First-principles data

We ran r²SCAN on cesium lithium molybdate (CsLiMoO4) (F-43m) and found that its heat of formation is -2.32 eV per atom.
We ran r2SCAN+U on La11V12O36 (P1) and found that its net magnetic moment μ is 0.00 μ_B/atom.
We ran PBEsol on Mg2Ru5B4 (Pbam) and found that its a-axis resistivity at 300 K is 57 μΩ cm, its b-axis resistivity at 300 K is 38 μΩ cm and its electrical resistivity along the c axis at 300 K is 17 μΩ cm.
We ran PBEsol on the neutral point defect V_Hg in ordered Mg0.5Hg0.5SnTe2 (P2/m) (supercell size: 32 atoms, reference: pure elements) and found that its formation enthalpy is 0.17 eV.
We ran r2SCAN+U+rVV10 on Ag2CoBr4 (I-42m) and found that its ΔE to next VB (same spin) is 0.01 eV.
When In2Ta2NbSe6 (R32) is calculated with r²SCAN, the NN Ta–Se separation is 2.59 Å, the NN Nb–Se separation is 2.63 Å and the NN In–Se separation is 2.98 Å.
When BaSrSn (Pnma) is calculated with r²SCAN, the B/G ratio is 1.62, the longitudinal wave velocity is 3.21 km s⁻¹, the shear-wave speed cs is 1.87 km s⁻¹, the mean sound speed is 2.08 km s⁻¹, the T_Debye is 178 K and the κph,min is 0.32 W/m·K.
We ran r²SCAN on KBS4O14 (Cc) and found that its elastic modulus c44 is 6.9 GPa, its elastic modulus c55 is 5.2 GPa, its elastic modulus c66 is 8.7 GPa, its elastic modulus c15 is 0.3 GPa, its elastic modulus c25 is -0.7 GPa and its elastic modulus c35 is 0.0 GPa.
When the CrRh2Se4(001) surface (C2/m) (half a layer of Se termination above half a layer of Cr, half a layer of Se and Rh) is calculated with r²SCAN, the outward relaxation of surface Se atoms relative to the slab center is -0.05 Å.
When Ag8In3Au (R3m) is calculated with HSEsol, the volume is 19.1 Å3/atom.
When the β-Al1.5In0.25Ga0.25O3/β-Ga1.25Al0.75O3 heterojunction, strained to β-Ga2O3 (001) is calculated with a dielectric-dependent hybrid+SOC, the CBO (β-Ga1.25Al0.75O3 − β-Al1.5In0.25Ga0.25O3) is -0.240 eV, the calculated band gap of β-Al1.5In0.25Ga0.25O3 is 6.210 eV and the calculated band gap of β-Ga1.25Al0.75O3 is 5.714 eV.
When AgAuI4 (C2/c) is calculated with HSE06, the calculated minimum direct band gap is 0.73 eV and the calculated band gap with SOC is 0.68 eV.